Computed values

crystal	space group	case	functional	energy of adsorption of NH3 (GGA-RPBE) [eV]
TiRu4Ga5	Cmmm	(100) surface, slab: large	RPBE	-0.25